First-principles data

[r²SCAN+rVV10] Tl3Y3UTe8 (R-3m, No. 166): average net Bader charge per Tl atom = 0.51 e, average net Bader charge per Y atom = 1.85 e, average net Bader charge per U atom = 1.79 e, average net Bader charge per Te atom = -1.11 e
[r²SCAN+U] MgFe2O(PO4)2 (Pnma, No. 62): average net Bader charge per Mg atom = 1.80 e, average net Bader charge per Fe atom = 2.00 e, average net Bader charge per P atom = 3.88 e, average net Bader charge per O atom = -1.51 e
[r2SCAN] Y3Cu2Ga7 (R-3m, No. 166): average net Bader charge per Y atom = 1.49 e, average net Bader charge per Cu atom = -0.45 e, average net Bader charge per Ga atom = -0.51 e
[r²SCAN+U] Li4Mn3Ti3Sn2O16 (Cm, No. 8): average net Bader charge per Li atom = 0.90 e, average net Bader charge per Mn atom = 1.72 e, average net Bader charge per Ti atom = 2.37 e, average net Bader charge per Sn atom = 2.56 e, average net Bader charge per O atom = -1.31 e
[r2SCAN] PdIrVO6 (P-31c): average net Bader charge per Pd atom = 1.50 e, average net Bader charge per Ir atom = 1.83 e, average net Bader charge per V atom = 2.27 e, average net Bader charge per O atom = -0.93 e
[r2SCAN] BaMg2Au4Zn (R-3m): average net Bader charge per Ba atom = 1.32 e, average net Bader charge per Mg atom = 1.59 e, average net Bader charge per Au atom = -1.25 e, average net Bader charge per Zn atom = 0.50 e
[r2SCAN] Pd5Pt5Au2 (P-1, No. 2): average net Bader charge per Pd atom = 0.12 e, average net Bader charge per Pt atom = -0.10 e, average net Bader charge per Au atom = -0.04 e
[r2SCAN] Na2InAcF8 (P2/m, No. 10): average net Bader charge per Na atom = 0.91 e, average net Bader charge per In atom = 2.21 e, average net Bader charge per Ac atom = 2.47 e, average net Bader charge per F atom = -0.81 e
[r2SCAN] MgMn4S8 (R-3m, No. 166): average net Bader charge per Mg atom = 1.70 e, average net Bader charge per Mn atom = 1.35 e, average net Bader charge per S atom = -0.88 e
[r2SCAN] SnRuIrO6 (P42nm): average net Bader charge per Sn atom = 2.58 e, average net Bader charge per Ru atom = 1.90 e, average net Bader charge per Ir atom = 1.87 e, average net Bader charge per O atom = -1.06 e
[r2SCAN] Nb5VRu6 (Immm, No. 71): average net Bader charge per Nb atom = 1.07 e, average net Bader charge per V atom = 1.15 e, average net Bader charge per Ru atom = -1.09 e
[r2SCAN] Zr4Os2C (Fd-3m, No. 227): average net Bader charge per Zr atom = 1.56 e, average net Bader charge per Os atom = -2.06 e, average net Bader charge per C atom = -2.13 e
[r²SCAN+rVV10] Pt2Te3 (R-3c, No. 167): average net Bader charge per Pt atom = -0.43 e, average net Bader charge per Te atom = 0.29 e
[r2SCAN] Sc3Au4Si2 (C2/m): average net Bader charge per Sc atom = 1.66 e, average net Bader charge per Au atom = -1.30 e, average net Bader charge per Si atom = 0.10 e
[r²SCAN+rVV10] Au3Sb2Te2 (P-1, No. 2): average net Bader charge per Au atom = -0.39 e, average net Bader charge per Sb atom = 0.55 e, average net Bader charge per Te atom = 0.04 e
[r2SCAN] CsTlBeF4 (P21/m): average net Bader charge per Cs atom = 0.93 e, average net Bader charge per Tl atom = 0.86 e, average net Bader charge per Be atom = 1.78 e, average net Bader charge per F atom = -0.89 e
[r2SCAN] Zr5Ni (Cm): average net Bader charge per Zr atom = 0.34 e, average net Bader charge per Ni atom = -1.68 e
[r2SCAN] Hf2(AsO4)2(SO4) (Cc, No. 9): average net Bader charge per Hf atom = 2.84 e, average net Bader charge per As atom = 2.97 e, average net Bader charge per S atom = 4.17 e, average net Bader charge per O atom = -1.32 e
[r²SCAN+rVV10] Cs2Li4BiAs (Pmm2, No. 25): average net Bader charge per Cs atom = 0.66 e, average net Bader charge per Li atom = 0.85 e, average net Bader charge per Bi atom = -2.33 e, average net Bader charge per As atom = -2.40 e
[r²SCAN+rVV10] Li(N2H4)2(BH4) (Pca21, No. 29): average net Bader charge per Li atom = 0.89 e, average net Bader charge per B atom = 1.79 e, average net Bader charge per N atom = -0.81 e, average net Bader charge per H atom = 0.05 e
[r²SCAN+rVV10] C8H12N2O4 (P-1, No. 2): average net Bader charge per C atom = 0.68 e, average net Bader charge per H atom = 0.18 e, average net Bader charge per O atom = -1.25 e, average net Bader charge per N atom = -1.31 e
[r2SCAN] Ce2Mo2C3 (C2/m, No. 12): average net Bader charge per Ce atom = 1.48 e, average net Bader charge per Mo atom = 0.91 e, average net Bader charge per C atom = -1.59 e
[r2SCAN] La3IrPd2Sn3 (P-62m): average net Bader charge per La atom = 1.46 e, average net Bader charge per Ir atom = -1.45 e, average net Bader charge per Pd atom = -1.21 e, average net Bader charge per Sn atom = -0.17 e
[r2SCAN] Ca2Ni12P7 (P-6, No. 174): average net Bader charge per Ca atom = 1.34 e, average net Bader charge per Ni atom = 0.13 e, average net Bader charge per P atom = -0.60 e